Computed values

We ran PBEsol on Hf₃Na₂N₄ [#166] and found that its magnetic moment per formula unit is 0.00 μB.

When Nb₄Si [#148] is calculated with r2SCAN, the magnetic moment per formula unit is 0.00 μB.

When IrMg₃O₆ [#146] is calculated with r2SCAN (remark: the magnetic order is undecided), the magnetic moment per formula unit is 0.00 μB.

When Co₇PtSi₄ [#25] is calculated with WC (remark: another spin order may be lower), the magnetic moment per formula unit is 1.27 μB.